At the DFT-r2SCAN level, Y3Ni8Rh (R-3m) (remark: metallic, and in good metals electrons carry most of the heat) shows a bulk-to-shear modulus ratio of 2.54, a speed of sound (longitudinal) of 5.29 km s⁻¹, a vt of 2.68 km s⁻¹, a mean sound velocity vm of 3.01 km s⁻¹, a Debye characteristic temperature of 368 K and a glass limit of κ_lat of 1.0 W/m-K.
At the DFT-HSE06 level, As on Te's site in InGeTe3 (R-3) shows a (+/−) level relative to the valence band maximum of 0.53 eV and a (+/−) level's depth below the conduction band minimum of 0.61 eV.
At the DFT-r2SCAN level, MgPd2Pt4 (C2/m) shows a D(EF) of 1.10 per eV per atom.
At the r2SCAN+U level, NpO6Yb2 (P42/mnm, no. 136) shows a μ_Yb of 0.93 μB and a μ_Np of -1.07 μB.
At the r2SCAN+rVV10 shifted to the HSE06 gap level, As22Ba13Si6Sn8 (I-42m, no. 121) shows a n∞ of 3.31, an ion-clamped dielectric constant of 11.0, a n(589 nm) of 4.20, a long-wavelength birefringence of 0.103, an optical anisotropy Δn (589 nm) of 0.172 and an energy at which direct absorption first reaches 1 per micrometre of 1.41 eV.
At the a dielectric-dependent hybrid with spin–orbit coupling level, the BaSnO3/Sr0.5Pb0.5SnO3 heterojunction, pseudomorphic on Sr0.5Pb0.5SnO3(001) shows a hole barrier from the first layer into the second layer of -0.992 eV, a calculated band gap Eg of the first layer of 3.394 eV and a calculated band gap Eg of the second layer of 3.290 eV.
According to DFT-r2SCAN, HNNbTi (P3m1, no. 156) has a bulk modulus B of 217 GPa.
At the DFT-r2SCAN level, Ca2O6OsZn (P21/c, no. 14) shows a ρ × λ (worst axis) of 170 ×10⁻¹⁶ Ω m² and a spin polarization of the current of 100 %.